formula	space group	functional	result
monoclinic BiCuS2	Pm	r²SCAN	EFG tensor eigenvalue Vzz for Bi -34.9 ×10²¹ V/m²; asymmetry parameter η of the Bi EFG tensor 0.11; absolute value of eQV_zz/h at the bismuth nucleus 356 MHz; highest-frequency Bi NQR line 59.2 MHz; EFG tensor eigenvalue Vzz for Cu 2.26 ×10²¹ V/m²; asymmetry parameter η of the Cu EFG tensor 0.98
orthorhombic Ac3Bi2Te	Immm	r²SCAN+rVV10	EFG tensor eigenvalue Vzz for Bi -2.46 ×10²¹ V/m²; asymmetry parameter η of the Bi EFG tensor 0.95; absolute value of eQV_zz/h at the bismuth nucleus 25.1 MHz; highest-frequency Bi NQR line 3.86 MHz; EFG tensor eigenvalue Vzz for Te 1.81 ×10²¹ V/m²; asymmetry parameter η of the Te EFG tensor 0.22
tetragonal La2HfPt4Si3	P-4m2	r²SCAN	EFG tensor eigenvalue Vzz for La 9.44 ×10²¹ V/m²; asymmetry parameter η of the La EFG tensor 0.04; absolute value of eQV_zz/h at the lanthanum nucleus 47.0 MHz; highest-frequency La NQR line 10.1 MHz; asymmetry parameter η of the Hf EFG tensor 0.00
HfZr4Co5	P4/mmm	r²SCAN	EFG tensor eigenvalue Vzz for Hf 1.60 ×10²¹ V/m²; asymmetry parameter η of the Hf EFG tensor 0.00; absolute value of eQV_zz/h at the hafnium nucleus 130 MHz; highest-frequency Hf NQR line 27.9 MHz
YScInGa	P4mm	r²SCAN	EFG tensor eigenvalue Vzz for In -0.98 ×10²¹ V/m²; asymmetry parameter η of the In EFG tensor 0.00; absolute value of eQV_zz/h at the indium nucleus 18.2 MHz; highest-frequency In NQR line 3.04 MHz; EFG tensor eigenvalue Vzz for Ga -0.07 ×10²¹ V/m²; asymmetry parameter η of the Ga EFG tensor 0.00
tetragonal Y2Pd2Pb	P4/mbm	r²SCAN	EFG tensor eigenvalue Vzz for Y 5.80 ×10²¹ V/m²; asymmetry parameter η of the Y EFG tensor 0.53; EFG tensor eigenvalue Vzz for Pd 11.5 ×10²¹ V/m²; asymmetry parameter η of the Pd EFG tensor 0.25; absolute value of eQV_zz/h at the palladium nucleus 183 MHz; highest-frequency Pd NQR line 54.3 MHz
LaCuSe2	P21/c	r²SCAN+rVV10	EFG tensor eigenvalue Vzz for La 8.13 ×10²¹ V/m²; asymmetry parameter η of the La EFG tensor 0.97; absolute value of eQV_zz/h at the lanthanum nucleus 40.5 MHz; highest-frequency La NQR line 7.81 MHz; EFG tensor eigenvalue Vzz for Cu 1.20 ×10²¹ V/m²; asymmetry parameter η of the Cu EFG tensor 0.04
orthorhombic AgZnGa3	Cmcm	r²SCAN	EFG tensor eigenvalue Vzz for Ag 3.69 ×10²¹ V/m²; asymmetry parameter η of the Ag EFG tensor 0.06; EFG tensor eigenvalue Vzz for Zn 2.93 ×10²¹ V/m²; asymmetry parameter η of the Zn EFG tensor 0.04; absolute value of eQV_zz/h at the zinc nucleus 8.65 MHz; highest-frequency Zn NQR line 2.59 MHz
MoPd5Ag2	I4/mmm	r²SCAN	EFG tensor eigenvalue Vzz for Mo -2.23 ×10²¹ V/m²; asymmetry parameter η of the Mo EFG tensor 0.11; absolute value of eQV_zz/h at the molybdenum nucleus 1.19 MHz; highest-frequency Mo NQR line 0.355 MHz; EFG tensor eigenvalue Vzz for Ag -1.16 ×10²¹ V/m²; asymmetry parameter η of the Ag EFG tensor 0.02
monoclinic La4Sb2O	P2_1/m	r²SCAN+rVV10	EFG tensor eigenvalue Vzz for O 0.68 ×10²¹ V/m²; asymmetry parameter η of the O EFG tensor 0.36; absolute value of eQV_zz/h at the oxygen nucleus 0.421 MHz; highest-frequency O NQR line 0.123 MHz
hexagonal caesium nickel bromide (CsNiBr3)	P6_3/mmc	r²SCAN+U+rVV10	EFG tensor eigenvalue Vzz for Cs 3.88 ×10²¹ V/m²; asymmetry parameter η of the Cs EFG tensor 0.00; absolute value of eQV_zz/h at the cesium nucleus 0.322 MHz; highest-frequency Cs NQR line 0.069 MHz; EFG tensor eigenvalue Vzz for Ni 0.25 ×10²¹ V/m²; asymmetry parameter η of the Ni EFG tensor 0.03
orthorhombic K2Ag2SnTe4	Fmm2	r²SCAN+rVV10	EFG tensor eigenvalue Vzz for Sn 0.75 ×10²¹ V/m²; asymmetry parameter η of the Sn EFG tensor 0.72
tetragonal Hf2RhCu	P4/mmm	r²SCAN	EFG tensor eigenvalue Vzz for Cu -2.36 ×10²¹ V/m²; asymmetry parameter η of the Cu EFG tensor 0.00; absolute value of eQV_zz/h at the copper nucleus 12.6 MHz; highest-frequency Cu NQR line 6.29 MHz
monoclinic RhIrTe4	P2/m	r²SCAN+rVV10	EFG tensor eigenvalue Vzz for Rh 1.84 ×10²¹ V/m²; asymmetry parameter η of the Rh EFG tensor 0.21
C10H16BrCuN4Se2	C2/c	r²SCAN+rVV10	EFG tensor eigenvalue Vzz for Cu 7.30 ×10²¹ V/m²; asymmetry parameter η of the Cu EFG tensor 0.30; absolute value of eQV_zz/h at the copper nucleus 38.8 MHz; highest-frequency Cu NQR line 19.7 MHz; EFG tensor eigenvalue Vzz for Se 55.2 ×10²¹ V/m²; asymmetry parameter η of the Se EFG tensor 0.44
Ca2CuAu3Zn4	P-4m2	r²SCAN	EFG tensor eigenvalue Vzz for Ca 1.50 ×10²¹ V/m²; asymmetry parameter η of the Ca EFG tensor 0.08; absolute value of eQV_zz/h at the calcium nucleus 1.48 MHz; highest-frequency Ca NQR line 0.317 MHz; EFG tensor eigenvalue Vzz for Cu 1.48 ×10²¹ V/m²; asymmetry parameter η of the Cu EFG tensor 0.00
monoclinic K2BiF8	C2/m	r²SCAN	EFG tensor eigenvalue Vzz for K -2.18 ×10²¹ V/m²; asymmetry parameter η of the K EFG tensor 0.55; absolute value of eQV_zz/h at the potassium nucleus 3.17 MHz; highest-frequency K NQR line 1.67 MHz; EFG tensor eigenvalue Vzz for Bi -8.60 ×10²¹ V/m²; asymmetry parameter η of the Bi EFG tensor 0.95
monoclinic NaBeH3	P2_1/c	r²SCAN	EFG tensor eigenvalue Vzz for Na 0.63 ×10²¹ V/m²; asymmetry parameter η of the Na EFG tensor 0.26; absolute value of eQV_zz/h at the sodium nucleus 1.58 MHz; highest-frequency Na NQR line 0.801 MHz; EFG tensor eigenvalue Vzz for Be 0.64 ×10²¹ V/m²; asymmetry parameter η of the Be EFG tensor 0.54
orthorhombic CaRhAg	Imma	r²SCAN	EFG tensor eigenvalue Vzz for Ag -13.7 ×10²¹ V/m²; asymmetry parameter η of the Ag EFG tensor 0.14
Pd12CuSn3	P4/mmm	r²SCAN	EFG tensor eigenvalue Vzz for Cu -0.38 ×10²¹ V/m²; asymmetry parameter η of the Cu EFG tensor 0.00; absolute value of eQV_zz/h at the copper nucleus 2.03 MHz; highest-frequency Cu NQR line 1.01 MHz
monoclinic Rb2Pa2PuTe6	C2/m	r²SCAN+rVV10	EFG tensor eigenvalue Vzz for Rb -2.76 ×10²¹ V/m²; asymmetry parameter η of the Rb EFG tensor 0.13; absolute value of eQV_zz/h at the rubidium nucleus 8.91 MHz; highest-frequency Rb NQR line 4.47 MHz
monoclinic ZrO2	P21/c	r²SCAN	EFG tensor eigenvalue Vzz for Zr 5.55 ×10²¹ V/m²; asymmetry parameter η of the Zr EFG tensor 0.06; absolute value of eQV_zz/h at the zirconium nucleus 23.6 MHz; highest-frequency Zr NQR line 7.08 MHz
tetragonal Ti2AgGa	P4/mmm	r²SCAN	EFG tensor eigenvalue Vzz for Ti 1.69 ×10²¹ V/m²; asymmetry parameter η of the Ti EFG tensor 0.15; absolute value of eQV_zz/h at the titanium nucleus 10.1 MHz; highest-frequency Ti NQR line 2.16 MHz; EFG tensor eigenvalue Vzz for Ag -5.32 ×10²¹ V/m²; asymmetry parameter η of the Ag EFG tensor 0.05
monoclinic Ba2GeTe3	C2/c	r²SCAN+rVV10	EFG tensor eigenvalue Vzz for Ba 2.07 ×10²¹ V/m²; asymmetry parameter η of the Ba EFG tensor 0.34; absolute value of eQV_zz/h at the barium nucleus 11.8 MHz; highest-frequency Ba NQR line 6.03 MHz; EFG tensor eigenvalue Vzz for Ge -8.73 ×10²¹ V/m²; asymmetry parameter η of the Ge EFG tensor 0.05